Computed values

| formula | symmetry | method | result |
|---|---|---|---|
| GaInLa2 | Fm-3m, #225 | DFT-PBEsol | unit-cell volume 442.9 Å³; number of formula units Z 4 |
| PtSeO5 | P3 | r2SCAN+rVV10 | unit cell volume 559.0 Å³; number of formula units Z 6 |